Calculated properties

1. aluminum monosulfide in R3m: self-consistent phonons (a learned potential corrected by r2SCAN+rVV10, on DFT's structure as the potential relaxed it when warm) SCPH stabilisation temperature with a machine-learned force field corrected to the r2SCAN level 0.0 K, degree of anharmonicity σ at 600 K from SCPH with a machine-learned potential corrected to r2SCAN, neglecting zero-point vibrations 0.27, lowest static phonon frequency among unit-cell-doubling modes at 600 K from SCPH using an r²SCAN-corrected interatomic potential 24 cm-1, static-limit frequency of the softest q = 0 optical phonon at 600 K from SCPH with a machine-learned force field corrected to r²SCAN 87 cm-1, lowest optical phonon frequency at q = 0 in the static limit, if the mode is polar, at 600 K from SCPH with a machine-learned potential corrected to r2SCAN 87 cm-1, SCPH lowest static phonon frequency of the superlattice at 600 K with an interatomic potential corrected to the r2SCAN level 24 cm-1